Simulation summary

r2SCAN+U, harmonic predicts that CuCr2O4 (I41/amd) has a lowest optical phonon at Γ (negative if imaginary) by r2SCAN+U of 50 cm⁻¹, a highest phonon at Γ without the LO shift by r2SCAN+U of 646 cm⁻¹, a lowest phonon among the waves that double the cell (negative if imaginary) by r2SCAN+U of 50 cm⁻¹, a most imaginary phonon (negative, or 0 if there is none) by r2SCAN+U of 0 cm⁻¹, a top of the phonon spectrum by r2SCAN+U of 648 cm⁻¹ and a mean phonon frequency by r2SCAN+U of 392 cm⁻¹.
harmonic phonons (r2SCAN+U, with PBEsol+U's Born charges) gives copper metavanadate (CuV2O6) (P-1) a lowest optical phonon at Γ (negative if imaginary) by r2SCAN+U of 106 cm⁻¹, a highest phonon at Γ without the LO shift by r2SCAN+U of 972 cm⁻¹, a lowest phonon among the waves that double the cell (negative if imaginary) by r2SCAN+U of 30 cm⁻¹, a most imaginary phonon (negative, or 0 if there is none) by r2SCAN+U of 0 cm⁻¹, a mean phonon frequency by r2SCAN+U of 407 cm⁻¹ and a ratio of the lowest phonon gap's upper edge to its lower (1 if there is no gap) by r2SCAN+U of 1.04.